Calculated properties

CoNi<sub>2</sub>ZnN (space group P4/mmm, tetragonal)
functional: DFT-PBEsol
electron phonon coupling lambda (carriers by spin, minority): 0.81
transport electron phonon coupling (carriers by spin, minority): 0.60

Zr6CuBi2 (space group P-62m)
functional: DFT-r2SCAN
electron phonon coupling lambda: 0.36
three lowest branches share of lambda: 17 %
superconducting temperature: 0.00 K
superconducting temperature anisotropic: 0.12 K
Sommerfeld coefficient with phonon enhancement: 22 mJ/(K² mol of formula units)
states of both spins at Fermi level: 0.76 per eV per atom